Computed values

compound, symmetry, case, functional, remark, result
D022 Ni3Mo, -, -, PBEsol, -, lowest optical phonon frequency at Γ (imaginary shown as negative) 197.5 cm⁻¹; basal-plane resistivity due to electron-phonon scattering at 300 K 13.98 uOhm cm; phonon-limited resistivity along the c axis at 300 K 56.72 uOhm cm; electron-phonon coupling constant λ 0.366; electron mean free path λ (300 K) 5.248 nm
PdGd4O7, P-1, -, r2SCAN, -, calculated density 8.41 g/cm^3; decomposition energy ΔEd (compound minus competing phases) 11 meV/atom; cohesive energy of the solid 6.54 eV atom⁻¹
thallium(III) iodate, R-3, -, r2SCAN+rVV10, -, E above hull 0.0 meV/atom; cohesive energy of the solid 2.93 eV atom⁻¹; calculated density 6.13 g/cm^3; formation energy E_f calculated with spin–orbit coupling (SOC) -0.416 eV atom⁻¹
Mo2W3C5, P-6m2, -, r2SCAN+SOC, -, enthalpy of formation -0.21 eV atom⁻¹
Zn3CuRh2, Cmmm, -, PBEsol, -, lowest optical phonon frequency at Γ (imaginary shown as negative) 79.08 cm⁻¹
strontium trisulfide, Pc, -, "HSE06 with spin-orbit coupling where it matters, at 300 K", -, hole density-of-states effective mass (HSE06) 0.97 m_0
V2CaSrO6, Pmc2_1, -, HSE06, -, calculated electronic band gap 1.59 eV
PtPd3Si2, Pmc2_1, -, r2SCAN, -, enthalpy of formation -0.66 eV atom⁻¹
Pd2EuSi2, I4/mmm, -, r2SCAN, -, net magnetic moment μ 0.00 μ_B/atom
YMg3Pt, P21/m, -, r2SCAN, -, N(EF) including spin-orbit coupling 0.50 per eV per atom; spin-orbit-corrected cohesive energy E_coh 3.43 eV atom⁻¹
CaPaTaS6, P-31c, -, r2SCAN+rVV10, -, E(VB) − E(VB−1) 0.00 eV
LiAu5Al, P4/mmm, -, PET-OMat-S (machine-learned potential), -, elastic constant C44 45.07 GPa; Poisson's ratio νH in the Hill approximation 0.399; longitudinal wave speed cL in a polycrystal 3.082 km/s; shear sound speed (polycrystalline) 1.265 km/s; Debye temperature (elastic) 163.5 K
SnAu2Sr5, I4/mcm, -, r2SCAN, -, magnetisation μ0M 0.011 T; spin polarization of the density of states at the Fermi level -2 %
Sr3BaGe2, Pmc2_1, -, r2SCAN, -, rms displacement of Ge along the a axis at 298 K 0.122 Å; square root of the b-axis mean-square displacement of Ge at 298 K 0.118 Å; root-mean-square displacement of germanium along the c axis at 298 K 0.126 Å
LaAu3Al7, R-3c, -, r2SCAN, -, "ε″ (interband, 3 eV) 20; ε″ (interband, 5 eV) 7.0"
TcReO6, Fm-3m, -, r2SCAN, -, dNN(Re–O) 1.86 Å; dNN(Tc–O) 1.88 Å
Ni4Zn, I4/m, -, r2SCAN, -, bulk elastic modulus 196 GPa
Pb/ZnS(110) contact, -, -, r2SCAN, -, interface energy 0.37 J/m2
RhNiTeO6, P4_2nm, at T = 600 K, r2SCAN+U, -, lattice thermal conductivity κL in the a direction 11 W/mK; b-direction phonon thermal conductivity kph 11 W/mK; κL along c 15 W/mK
P6_3mc InN(0001)A on top of R-3m RbSmS2(0001), -, -, r2SCAN+rVV10 with HSE06 band edges, 4f levels left out, valence band offset (InN relative to RbSmS2) -1.20 eV; conduction band offset (InN relative to RbSmS2) -3.60 eV
C20H14N2O8, P-1, "vacant O site (Va_O), Wyckoff position 2i (0.41, 0.41, 0.39), chemical potentials set by the decomposition products", r2SCAN+rVV10 with HSE06 band edges, -, defect formation energy with EF halfway between the VBM and CBM 0.60 eV
Co2ThP2, P4/nmm, -, r2SCAN, -, EFG Vzz (Th) 0.78 ×10²¹ V/m²; ηQ(Th) 0.00; magnitude of the Th quadrupole coupling constant 58.6 MHz; highest-frequency Th NQR line 17.6 MHz
(102)-oriented RuNi3Si2 surface, Pmc2_1, -, r2SCAN, "on the RuSi side of (102), with the saddle 0.80 eV below the gas", DFT-r2SCAN reaction barrier for H2S dissociation starting from the free molecule and clean surface 0.00 eV
Na2Cd2F4BrCl, I4mm, -, SevenNet-0 (machine-learned potential), -, lowest optical phonon frequency at Γ (imaginary shown as negative) 30.98 cm⁻¹
Ga2InIr3Hf3Mg3, Imm2, -, vdW-DF3-opt1, doubtful: it includes the strain energy of another functional's geometry, "E_mix (ref. MgHfIrIn and MgHfIrGa, both F-43m) 3.379 meV/atom"
YMg2SbO6, R-3, fixed Mg2BiSbO6 cell, r2SCAN+D3(BJ), -, lowest optical phonon frequency at Γ (imaginary shown as negative) 149.8 cm⁻¹; mean clamped-ion dielectric constant 3.343; long-wavelength index of refraction (isotropic average) 1.829; ne − no 0.017
Mn2(CO3)3, P-1, -, r2SCAN+U, -, elastic constant C24 -0.8 GPa; elastic constant C25 -10.6 GPa; elastic constant C26 -0.8 GPa; elastic constant C34 -1.9 GPa; elastic constant C35 -9.3 GPa; elastic constant C36 -0.2 GPa
amorphous La50Hf40Bi10 oxide, -, -, r2SCAN+rVV10, a learned potential made the glass; this method failed its lab check; its conductivities tend to be low, κAF at 100 K 0.392 W/mK; κAF at 150 K 0.521 W/mK; κAF at 200 K 0.611 W/mK; κAF at 250 K 0.672 W/mK; κAF at 400 K 0.764 W/mK; κAF at 500 K 0.790 W/mK
Zn2PtIr, P4/mmm, -, r2SCAN, -, real part ε1 of the complex permittivity for 633 nm light -1.8; Im(ε) at 633 nm 20
AlOsRuZr, F-43m, fixed ZrRuFeAl cell, r2SCAN+SOC, -, calculated electronic band gap 0.00 eV
Sr2O2Br3, C2/m, -, HSE06, -, calculated direct band gap 3.37 eV
germanium(IV) sulfate, C2/c, at T = 300 K, r2SCAN+rVV10, -, median mean free path of heat-carrying phonons 13 nm; median phonon group velocity (heat-carrying modes) 2.6 km/s; median τph (heat carriers) 4.9 ps